Calculated properties

Compound, Symmetry, Method, Remark, Net magnetic moment [μB per formula unit]
La2Au5Ge3, "Ibam, #72", r2SCAN, -, 0.00
InCl, "F-43m, #216", r²SCAN+rVV10, -, 0.00
MnFe2Ge3, Cmmm, r2SCAN, -, 0.00
Hf2VIn, "P4/mmm, #123", r2SCAN, -, 1.69
K2TlTiBr6, "P-1, #2", r²SCAN+U+rVV10, -, 1.0
Ta2Co9Ni, "P4/mmm, #123", r2SCAN, another spin order may be lower, 10.52
HfTi2VO8, "Cm, #8", mBJ, another spin order may be lower, 1.00
RhRuO4, Cmmm, r2SCAN, -, 0.00
Ca2MgCoS4, Pmm2, HSE06, another spin order may be lower, 2.99
WMoO6, P-6, r²SCAN+rVV10, -, 0.00
Sr5ZrNb3Te6, "I4/mmm, #139", PBEsol, -, 0.00
TlMnFe2Cl8, "P1, #1", r²SCAN+U+rVV10, -, 4.00
PTeO3F3, "P41, #76", r2SCAN, -, 0.00
Ti2SnO6, "P321, #150", r2SCAN, -, 0.00
Na2BiNpSe4, P2/m, r²SCAN+rVV10, -, 0.00
Cr6FeCo5, "Immm, #71", SCAN+rVV10, another spin order may be lower, 17.53